Within r²SCAN, PaSiB (P-6m2) is found to have a nearest neighbours (Si–B) of 2.03 Å and a nearest neighbours (Pa–Si) of 2.93 Å.
HgMg2Cs3Cl9 (P-3m1) was studied in r2SCAN+rVV10, where its nearest neighbours (Mg–Cl) equals 2.51 Å, its nearest neighbours (Hg–Cl) equals 2.66 Å and its nearest neighbours (Cs–Cl) equals 3.60 Å.